Simulation summary

Q: What does r2SCAN+rVV10 give for orthorhombic Sn₂InTe₂Br (No. 63)?
A: The total magnetic moment is 0.00 μB/formula unit.

Q: What does DFT (r2SCAN) give for Sr2RuFeS6 (C2/m) (remark: another spin order may be lower)?
A: The total spin moment per formula unit is 6.42 μB.

Q: What does r2SCAN+rVV10 give for trigonal RhLiTe₂ (No. 164)?
A: The magnetic moment per formula unit is 0.00 μB.

Q: What does r2SCAN+rVV10 give for monoclinic Sc₆Sb₅Se (No. 12)?
A: The magnetic moment is 0.00 μB per formula unit.

Task: estimate the DFT (r2SCAN) result for trigonal Zr₃Hf₂N₄ (No. 164).
Answer: total magnetic moment per formula unit 0.00 μB

Task: estimate the optB86b-vdW result for tetragonal Cu₄MnS₅ (No. 82) (remark: other calculations of this phase find no net moment).
Answer: total spin moment per formula unit 1.95 μB

Q: What does r2SCAN+U give for monoclinic Fe₂NaO₄ (No. 10)?
A: The magnetic moment is 7.0 μB per formula unit.

Task: estimate the r2SCAN+rVV10 result for orthorhombic GaSr₄Sb (No. 31).
Answer: magnetic moment per formula unit 0.00 μB